Calculated properties

CrPd4 (I4/m)
functional: LDA
remark: not the ground state
net spin moment: 0.60 Bohr magnetons per atom

RbMnZnH6 (P-6m2)
functional: r2SCAN shifted to the HSE06 gap
real part of the refractive index at 589 nm with the electric field perpendicular to c: 3.73
refractive index for 589 nm light polarised parallel to the c-axis: 1.86

F6MgNi2 (P-31m)
functional: r2SCAN+U
calculated minimum direct energy gap: 5.31 eV

1T-Se2Sn (P-3m1), Sn 3d XPS peak, reference: white tin, in space group 141
functional: r²SCAN
binding energy relative to the valence band maximum: 485.28 eV
BE shift: 0.38 eV
initial-state BE shift: -0.35 eV
relaxation contribution to the binding energy shift: 0.73 eV

CsKSSiTe2 (P-1)
functional: r2SCAN+rVV10
magnitude of the S quadrupole coupling constant: 22.2 MHz
maximum sulfur nuclear quadrupole resonance (NQR) frequency: 11.6 MHz

As2BaGa2 (P2_1/c), C atom occupying an As lattice site (C_{As}), Wyckoff site 4e at 0.24, 0.68, 0.05, growth conditions giving the lowest defect formation energy
functional: r2SCAN+rVV10 with HSE06 band edges
remark: further charges may be stable
energy of defect formation with the Fermi level at the gap centre: 2.15 eV

BBa3O3Sb (P6_3/mmc)
functional: strained cells' stresses (r2SCAN+rVV10)
longitudinal elastic modulus (AMSET input): 89 GPa

O6RuSr3 (R-3), absolute temperature 600 K
functional: r²SCAN
κph ∥ a: 2.8 W m⁻¹ K⁻¹
b-axis lattice thermal conductivity: 2.8 W m⁻¹ K⁻¹
κph ∥ c: 2.1 W m⁻¹ K⁻¹

HfS2 (P2_1/m)
functional: r²SCAN
mean Hf on-site force constant: 194 N/m
mean S on-site force constant: 143 N/m

BiMnSn2Te5 (P2_1)
functional: r2SCAN+rVV10 shifted to the HSE06 gap
refractive index along the b axis at 589 nm: 4.14
refractive index (589 nm, nearly ⊥ bc plane): 4.24
refractive index at 589 nm at 4° to the c axis: 4.86

P3SSc6Se2 (C2/m)
functional: r²SCAN
plasma energy: 4.15 eV
Fermi velocity vF (rms): 5.77 ×10⁵ m/s
ρ0λ product: 17.2 ×10⁻¹⁶ Ω m²
minimum plasma energy ħω_p: 3.42 eV
largest principal plasma frequency: 4.58 eV
ρ0λ along the best axis: 14.6 ×10⁻¹⁶ Ω m²

SeTe3TiZr (P3m1)
functional: LDA
formation energy from the elements: -0.80 eV per atom

Cu2HfS3 (P2_1/m)
functional: r²SCAN
electron effective mass mn* (density of states): 2.6 m₀
Nc at 300 K: 1.1e+20 per cm³
energy separation to the next conduction band: 0.22 eV
hole effective mass mh*: 0.69 m₀
hole density-of-states effective mass: 0.90 m₀
VB effective density of states at 300 K: 2.2e+19 per cm³

Cl5CsMnZn (C2/c)
functional: r2SCAN+U+rVV10
hole mass 2° off the c-axis: 2.3 m₀
b-axis hole mass mh,b: 28 m₀
hole effective mass at 2° from the normal to the bc plane: 37 m₀

nalipoite (Li2NaO4P)
functional: r²SCAN
phonon free energy Fph(50 K): 86 meV/atom
phonon free energy Fph(100 K): 85 meV/atom
phonon free energy Fph(200 K): 78 meV/atom
phonon free energy Fph(298 K): 65 meV/atom
phonon free energy Fph(600 K): -7 meV/atom
phonon free energy Fph(1000 K): -156 meV/atom

CrCsF6Pb (Imma)
functional: r2SCAN+U
atomic volume: 17.9 Å3/atom

Pb3As2Te2S4 (R-3m)
functional: r2SCAN+rVV10
energy spacing of the two uppermost valence bands: 0.43 eV

AuIrSn2 (P-3m1)
functional: PBEsol with spin–orbit coupling
Drude plasma frequency in the a direction: 6.9 eV
c-axis plasma frequency: 4.2 eV

CdMg2S2Se (Cmc2_1)
functional: HSE06
calculated energy gap: 3.44 eV

sulvanite-type Cu3VSe4(110)/cubic InSb(110) stack
functional: r2SCAN+rVV10 with HSE06 band edges
hole barrier from Cu3VSe4 into InSb: -0.42 eV
electron barrier from InSb into Cu3VSe4: 1.19 eV

GdIn17S9Se8Si (R3m)
functional: HSE06
calculated energy gap: 0.99 eV

Ni2Y2Zr3 (C2/m)
functional: r²SCAN
shear modulus of elasticity: 30.2 GPa
elastic modulus (E): 80.1 GPa
Poisson's ratio: 0.33
ρ_calc: 6.19 g/cm3
bulk modulus (K): 75.1 GPa
elastic anisotropy index Aᵁ: 0.44

P2ZnZr6 (P-62m)
functional: r²SCAN
density of states N(E) averaged over approximately EF ± 0.2 eV: 0.727 states/eV per atom

RbMgGaF6 (Imma)
functional: r2SCAN shifted to the HSE06 gap
direct optical absorption onset E_onset at 1 μm⁻¹: 8.37 eV
calculated absorption threshold measured from the band-gap energy: 0.40 eV
direct optical absorption onset E_onset at 10 μm⁻¹: 9.33 eV
589 nm absorption coefficient due to k-conserving transitions: 0.00 per μm
ideal solar cell efficiency η (thickness L = 0.5 μm, direct absorption): 0.0 %